Calculated properties

Compound & Space group & Functional & Result \\
\hline
hexagonal NbPdS2 & P-6m2, No. 187 & GGA-PBEsol & volume of the unit cell 68.72 Å³; number of formula units Z 1 \\
orthorhombic Al3GaN2P2 & Cmm2, No. 35 & PET-OMat-S (machine-learned potential) & volume of the unit cell 244.6 Å³; number of formula units Z 2 \\
tetragonal CaHfN2 & I4_1/amd, No. 141 & r²SCAN & volume of the unit cell (16 atoms) 205.4 Å³; volume per atom 12.84 Å³ \\
hexagonal BaCaGa4 & P6/mmm, No. 191 & r²SCAN & volume of the unit cell 153.7 Å³; number of formula units Z 1 \\
hexagonal Zn2SeTe & P-6m2, No. 187 & GGA-PBE & volume of the unit cell 87.52 Å³; number of formula units Z 1; volume per atom 21.88 Å³ \\
cubic In3GaAs4 & P-43m, No. 215 & PET-OMat-S (machine-learned potential) & volume of the unit cell 225.1 Å³; number of formula units Z 1 \\
orthorhombic HfTi2TaSi4 & Pmmm, No. 47 & r²SCAN & volume of the unit cell (8 atoms) 124.7 Å³ \\
tetragonal NaAcPb2S4 & I4/mmm, No. 139 & GGA-PBEsol & volume of the unit cell (16 atoms) 414.9 Å³ \\
trigonal Hf2(CN2)N2 & P-3m1, No. 164 & r²SCAN & volume of the unit cell (Z = 1) 85.82 Å³ \\
tetragonal Hf4Ta3WSi4 & I-42m, No. 121 & PET-OMat-S (machine-learned potential) & volume of the unit cell (Z = 2) 424.4 Å³; volume per atom 17.68 Å³ \\
monoclinic Ba2Mg2Al & C2/m, No. 12 & r2SCAN+SOC & volume of the unit cell 355.7 Å³; number of formula units Z 2 \\
beta-MnS & F-43m & r2SCAN+rVV10 & volume of the unit cell (Z = 4) 167.8 Å³ \\
monoclinic Pb2CrUO6 & C2/m, No. 12 & r2SCAN+U & volume of the unit cell (Z = 2) 275.6 Å³ \\
trigonal CsRbHgF6 & P3m1, No. 156 & r²SCAN & volume of the unit cell 164.7 Å³; number of atoms in the cell 9 \\
monoclinic Fe9Ge & C2/m, No. 12 & r²SCAN & volume of the unit cell 235.6 Å³; number of formula units Z 2; volume per atom 11.78 Å³ \\
triclinic Sr12Ga14O33 & P1, No. 1 & HSE & volume of the unit cell 1009 Å³; number of atoms in the cell 59 \\
tetragonal Sc2TiMnAu8 & I4/mmm, No. 139 & PET-OMat-S (machine-learned potential) & volume of the unit cell (Z = 2) 428.9 Å³ \\
tetragonal Rh2Zn2Ge & P4/mbm, No. 127 & r²SCAN & volume of the unit cell 150.1 Å³; number of formula units Z 2 \\
full-Heusler LiPd2Ge & - & optB86b-vdW & volume of the unit cell (16 atoms) 219.5 Å³; volume per atom 13.72 Å³ \\
tetragonal CsZn4BiAs2 & P4/mmm, No. 123 & HSE & volume of the unit cell 207.3 Å³; number of formula units Z 1 \\
cubic Li2CaSi & Fm-3m, No. 225 & GGA-PBE & volume of the unit cell 284.6 Å³; number of atoms in the cell 16 \\
orthorhombic Ni4B3 & Pnma, No. 62 & GGA-PBE & volume of the unit cell 236.0 Å³; number of atoms in the cell 28 \\
monoclinic Cu3PdBr8 & C2/m, No. 12 & r2SCAN+rVV10 & volume of the unit cell (Z = 2) 617.0 Å³; volume per atom 25.71 Å³ \\
Sr10(PO4)6S & P-3 & r²SCAN & volume of the unit cell 603.1 Å³; number of formula units Z 1; volume per atom 14.71 Å³ \\